First-principles data

CdZn3S3Se (No. 160) by SevenNet-l3i5 (machine-learned potential) => conventional cell volume (hexagonal axes) 540.7 Å³, number of formula units Z 3
Na3LiS4 (Amm2) by vdW-DF3-opt2 => unit cell volume (16 atoms) 391.8 Å³, volume per atom 24.49 Å³
indium(III) oxide (No. 164) by DFT (r2SCAN) => cell volume 61.70 Å³, number of formula units Z 1
ZnAl2TaS6 (No. 8) by r2SCAN+rVV10 => unit cell volume 2939 Å³, number of formula units Z 16
Ti5O (C2/c) by r2SCAN+rVV10 => volume of the unit cell (Z = 4) 354.2 Å³
La8P3NSe4 (R-3m) by r2SCAN+rVV10 => unit cell volume (hexagonal axes, Z = 3) 1281 Å³
TaNb2Mo13 (P4/mmm) by DFT-PBEsol => unit cell volume (Z = 1) 250.8 Å³, volume per atom 15.67 Å³
copper(II) chromate (No. 2) by r2SCAN+U+rVV10 => unit cell volume 295.0 Å³, number of formula units Z 4
β-thallium triborate by r2SCAN+rVV10 => unit-cell volume (36 atoms) 423.4 Å³
ZrTi2C (C2/m) by MS-PBEl => cell volume V 128.1 Å³, number of formula units Z 2, volume per atom 16.01 Å³
ordered Ba0.25Sr0.75ZrO3 (No. 38) by SG4 => unit-cell volume 558.5 Å³, number of atoms in the cell 40
PbHfCSe (P3m1) by rev-vdW-DF2 => volume of the conventional unit cell (4 atoms) 90.06 Å³
orthorhombic distrontium silicide (No. 62) by LAK => cell volume V (12 atoms) 402.7 Å³
half-Heusler TiPtSn by MACE-MPA-0 (machine-learned potential) => cell volume (12 atoms) 241.7 Å³
Ag3CuIn2 (No. 38) by SevenNet-l3i5 (machine-learned potential) => unit cell volume 222.7 Å³, number of atoms in the cell 12
Ti3Nb2C2N3 (No. 160) by DFT-PBE => cell volume (hexagonal axes, Z = 3) 309.2 Å³
TiV2B4C (R-3m) by DFT (r2SCAN) => cell volume (hexagonal axes) 200.4 Å³, number of formula units Z 3, volume per atom 8.350 Å³
BAlSb2 (P3m1) by DFT (LDA) => unit cell volume (Z = 1) 92.24 Å³
B2 YbTl by DFT (r2SCAN) => unit cell volume (2 atoms) 54.86 Å³, volume per atom 27.43 Å³
Ba2Sr2As2O (No. 139) by DFT (r2SCAN) => cell volume (14 atoms) 415.9 Å³
Rb3AcBi2S6 (C2/m) by r2SCAN+rVV10 => conventional cell volume (Z = 2) 712.6 Å³
Hf2Zr2CN3 (No. 156) by DFT-PBEsol => volume of the unit cell 94.69 Å³, number of atoms in the cell 8, volume per atom 11.84 Å³
Rh2SnPb3 (No. 224) by DFT (r2SCAN) => cell volume (Z = 2) 281.5 Å³
Ru7Ga3 (No. 12) by MACE-MPA-0 (machine-learned potential) => cell volume V 282.7 Å³, number of formula units Z 2